Task: estimate the DFT (r2SCAN) result for orthorhombic CrAlZnS4 (#74) (temp. 600 K).
Answer: lattice thermal conductivity 7.4 W/(m K), isotopically pure lattice thermal conductivity 7.5 W/(m K), lattice thermal conductivity in 100 nm grains 4.2 W/(m K), lattice thermal diffusivity 3.3 mm²/s, isochoric heat capacity 2.23 MJ/(m³ K) and heat capacity weighted anharmonic linewidth percent of frequency 2.0

Q: What does DFT (r2SCAN) give for monoclinic ZnMgGe2O6 (#15) (temp. 300 K)?
A: The lattice thermal conductivity (a) is 4.8 W/(m K), the lattice thermal conductivity (b) is 4.5 W/(m K) and the lattice thermal conductivity (c) is 6.5 W/(m K).

Task: estimate the DFT (r2SCAN) result for rhombohedral Hf3K2OF12 (#166) (temp. 600 K).
Answer: lattice thermal conductivity 1.1 W/(m K), isotopically pure lattice thermal conductivity 1.1 W/(m K), lattice thermal conductivity in 100 nm grains 1.0 W/(m K), lattice thermal diffusivity 0.36 mm²/s, isochoric heat capacity 2.93 MJ/(m³ K) and heat capacity weighted anharmonic linewidth percent of frequency 7.8

Q: What does r2SCAN+U give for Ni(VO)2(PO4)2 (P21/c) (at 600 K)?
A: The lattice thermal conductivity is 2.9 W/(m K), the isotopically pure lattice thermal conductivity is 2.9 W/(m K), the lattice thermal conductivity in 100 nm grains is 2.5 W/(m K), the lattice thermal diffusivity is 0.90 mm²/s, the isochoric heat capacity is 3.21 MJ/(m³ K) and the heat capacity weighted anharmonic linewidth percent of frequency is 3.7.

Task: estimate the DFT (r2SCAN) result for SrBiO2I (Cmcm) (at 300 K).
Answer: lattice thermal conductivity 3.2 W/(m K), isotopically pure lattice thermal conductivity 3.2 W/(m K), lattice thermal conductivity in 100 nm grains 2.5 W/(m K), lattice thermal diffusivity 2.0 mm²/s, isochoric heat capacity 1.58 MJ/(m³ K) and heat capacity weighted anharmonic linewidth percent of frequency 2.2

Task: estimate the DFT (r2SCAN) result for barium tetragermanate-type BaSi4O9 (#150) (temp. 600 K).
Answer: lattice thermal conductivity 3.7 W/(m K), isotopically pure lattice thermal conductivity 3.7 W/(m K), lattice thermal conductivity in 100 nm grains 3.2 W/(m K), lattice thermal diffusivity 1.2 mm²/s, isochoric heat capacity 3.02 MJ/(m³ K) and heat capacity weighted anharmonic linewidth percent of frequency 1.8

Q: What does r2SCAN+U give for tetragonal WCrCoO6 (#102) (temp. 300 K)?
A: The lattice thermal conductivity (a) is 24 W/(m K), the lattice thermal conductivity (b) is 24 W/(m K) and the lattice thermal conductivity (c) is 25 W/(m K).

Task: estimate the r2SCAN+U result for rhombohedral SnMnNi2O6 (#146) (temp. 300 K).
Answer: lattice thermal conductivity 17 W/(m K), isotopically pure lattice thermal conductivity 17 W/(m K), lattice thermal conductivity in 100 nm grains 7.8 W/(m K), lattice thermal diffusivity 5.6 mm²/s, isochoric heat capacity 3.05 MJ/(m³ K) and heat capacity weighted anharmonic linewidth percent of frequency 1.1

Task: estimate the DFT (r2SCAN) result for baddeleyite-type TiO2 (P21/c) (at 600 K).
Answer: lattice thermal conductivity 5.0 W/(m K), isotopically pure lattice thermal conductivity 5.0 W/(m K), lattice thermal conductivity in 100 nm grains 4.6 W/(m K), lattice thermal diffusivity 1.3 mm²/s, isochoric heat capacity 3.90 MJ/(m³ K) and heat capacity weighted anharmonic linewidth percent of frequency 4.2

Q: What does DFT (r2SCAN) give for La15GdO24 (C2) (at 600 K)?
A: The lattice thermal conductivity is 3.2 W/(m K), the isotopically pure lattice thermal conductivity is 3.2 W/(m K), the lattice thermal conductivity in 100 nm grains is 2.4 W/(m K), the lattice thermal diffusivity is 1.5 mm²/s, the isochoric heat capacity is 2.19 MJ/(m³ K) and the heat capacity weighted anharmonic linewidth percent of frequency is 5.2.

Q: What does DFT (r2SCAN) give for HoBi2O4Cl (P4/mmm) (at 600 K)?
A: The lattice thermal conductivity (a) is 4.5 W/(m K), the lattice thermal conductivity (b) is 4.5 W/(m K) and the lattice thermal conductivity (c) is 0.68 W/(m K).

Q: What does DFT (r2SCAN) give for rooseveltite (BiAsO4) (temp. 300 K)?
A: The lattice thermal conductivity (a) is 1.7 W/(m K), the lattice thermal conductivity (b) is 1.1 W/(m K) and the lattice thermal conductivity (c) is 1.6 W/(m K).

Task: estimate the DFT (r2SCAN) result for rhombohedral PdCa4O6 (#167) (temp. 600 K).
Answer: lattice thermal conductivity (a) 2.0 W/(m K), lattice thermal conductivity (b) 2.0 W/(m K) and lattice thermal conductivity (c) 3.0 W/(m K)

Task: estimate the r2SCAN+rVV10 result for tetragonal GaCuI4 (#82) (temp. 300 K).
Answer: lattice thermal conductivity 0.83 W/(m K), isotopically pure lattice thermal conductivity 0.83 W/(m K), lattice thermal conductivity in 100 nm grains 0.69 W/(m K), lattice thermal diffusivity 0.73 mm²/s, isochoric heat capacity 1.14 MJ/(m³ K) and heat capacity weighted anharmonic linewidth percent of frequency 3.4

Q: What does DFT (r2SCAN) give for trigonal InScCu2O4 (#164) (temp. 600 K)?
A: The lattice thermal conductivity (a) is 8.9 W/(m K), the lattice thermal conductivity (b) is 8.9 W/(m K) and the lattice thermal conductivity (c) is 12 W/(m K).

Task: estimate the DFT (r2SCAN) result for orthorhombic La3BS6 (#36) (temp. 600 K).
Answer: lattice thermal conductivity (a) 1.2 W/(m K), lattice thermal conductivity (b) 1.0 W/(m K) and lattice thermal conductivity (c) 1.5 W/(m K)

Q: What does r2SCAN+U give for monoclinic CrMnF4 (#14) (temp. 300 K)?
A: The lattice thermal conductivity is 3.4 W/(m K), the isotopically pure lattice thermal conductivity is 3.4 W/(m K), the lattice thermal conductivity in 100 nm grains is 3.0 W/(m K), the lattice thermal diffusivity is 1.3 mm²/s, the isochoric heat capacity is 2.75 MJ/(m³ K) and the heat capacity weighted anharmonic linewidth percent of frequency is 4.5.

Q: What does r2SCAN+rVV10 give for Ba2OTe (Cmcm) (at 300 K)?
A: The lattice thermal conductivity (a) is 1.9 W/(m K), the lattice thermal conductivity (b) is 1.3 W/(m K) and the lattice thermal conductivity (c) is 1.2 W/(m K).

Task: estimate the r2SCAN+U+rVV10 result for orthorhombic TiOBr (#59) (temp. 600 K).
Answer: lattice thermal conductivity (a) 4.8 W/(m K), lattice thermal conductivity (b) 6.9 W/(m K) and lattice thermal conductivity (c) 0.59 W/(m K)

Task: estimate the DFT (r2SCAN) result for orthorhombic CdLi2SiO4 (#31) (temp. 300 K).
Answer: lattice thermal conductivity (a) 9.1 W/(m K), lattice thermal conductivity (b) 4.2 W/(m K) and lattice thermal conductivity (c) 6.9 W/(m K)

Task: estimate the r2SCAN+rVV10 result for monoclinic CaSr5Te6 (#12) (temp. 300 K).
Answer: lattice thermal conductivity (a) 7.0 W/(m K), lattice thermal conductivity (b) 6.3 W/(m K) and lattice thermal conductivity (c) 7.1 W/(m K)

Task: estimate the DFT (r2SCAN) result for hexagonal SnSrSi3O9 (#188) (temp. 300 K).
Answer: lattice thermal conductivity 3.7 W/(m K), isotopically pure lattice thermal conductivity 3.8 W/(m K), lattice thermal conductivity in 100 nm grains 2.6 W/(m K), lattice thermal diffusivity 1.8 mm²/s, isochoric heat capacity 2.03 MJ/(m³ K) and heat capacity weighted anharmonic linewidth percent of frequency 1.6

Q: What does DFT (r2SCAN) give for BaAl2Sb2O7 (R32) (at 600 K)?
A: The lattice thermal conductivity (a) is 1.6 W/(m K), the lattice thermal conductivity (b) is 1.6 W/(m K) and the lattice thermal conductivity (c) is 1.2 W/(m K).

Q: What does DFT (r2SCAN) give for Cu2GaAlSe2S2 (C2) (at 600 K)?
A: The lattice thermal conductivity (a) is 2.8 W/(m K), the lattice thermal conductivity (b) is 2.9 W/(m K) and the lattice thermal conductivity (c) is 3.0 W/(m K).